First-principles data

| Crystal | Space group | Functional | Magnetic-ion contribution to the states at the poorer edge of the DMFT gap (0 if there is no gap or a wide band sets it) [%] | Site-averaged persistent magnetic moment μ_Fe in DMFT [Bohr magnetons] |
|---|---|---|---|---|
| Fe3Rh4In | I4/mmm | r2SCAN+DMFT at 600 K with a fixed double counting | 0.00 | 2.90 |